Computed values

HSE06 with spin–orbit coupling predicts that holes in Ag3PTe4 in Pmn21 has a (S²σ/τ)_max at T = 600 K subject to abs(S) ≥ 100 μV/K of 8.5 ×10¹⁰ W/(m K² s). r2SCAN+rVV10 gives TcLa₇Br₁₂ in R3̄ a La–Tc nearest-neighbor distance of 2.82 Å and a La–Br nearest-neighbor distance of 3.02 Å. r2SCAN predicts that the (001) face of Co₂Y₂Si₂C in C2/m has a WF of 3.12 eV. r2SCAN+rVV10 and r2SCAN predicts that Ga₂S₃ (gallium sesquisulfide) in Cm (remark: signs depend on the cell's orientation) has a piezoelectric coefficient d31 of -0.8 pC/N, a piezoelectric coefficient d32 of -0.2 pC/N, a piezoelectric coefficient d33 of -1.4 pC/N and a piezoelectric coefficient d35 of -14.8 pC/N. r2SCAN gives AlNaOS in Pmc2₁ a distance to the convex hull of 60 meV per atom, an atomisation energy per atom of 4.75 eV per atom and a density of 2.30 g cm⁻³. r2SCAN+U predicts that CaTi₂O₉P₂ in Pnma has a N_v at room temperature of 3.5e+20 per cm³ and an E(VB) − E(VB−1) in the spin channel of the valence-band maximum of 0.00 eV. r2SCAN predicts that the (101) face of CaWO₄ (calcium tungsten oxide) in I4₁/a has a specific surface energy of 0.70 J/m2. r2SCAN with spin–orbit coupling predicts that C₇H₄N₂O₂S₂ in P2₁/c has a magnitude of the valence-band spin splitting of 0.00 meV, a k-linear spin-splitting coefficient of the valence band of 0.00 eV Å, a conduction-band spin splitting of 0.00 meV and a spin-splitting coefficient α for conduction electrons of 0.00 eV Å. r2SCAN gives BiK₂F₈ in C2/m an unsigned quadrupole coupling constant (QCC) of Bi of 87.8 MHz and a Bi NQR frequency ν_NQR (highest line) of 13.5 MHz. r2SCAN+rVV10 with HSE06 band edges gives Cr on Sn's site in Cu2CdSnTe4 in I-42m (in the growth that favours it most) a formation energy at the VBM for charge state 0 of 1.00 eV, a formation energy at the VBM for charge state -1 of 1.55 eV and a formation energy at the VBM for charge state -2 of 2.58 eV. r2SCAN predicts that SnMnCu₂Se₃S in Cm has an average Bader volume of Cu of 15.0 Å^3, an average Bader volume of Mn of 15.1 Å^3, an average Bader volume of Sn of 21.1 Å^3, an average Bader volume of Se of 30.0 Å^3 and an average Bader volume of S of 26.1 Å^3. r2SCAN gives NiInTaSe3 in P21/m an ε_2^inter(3 eV) of 12 and an ε_2^inter(5 eV) of 8.9.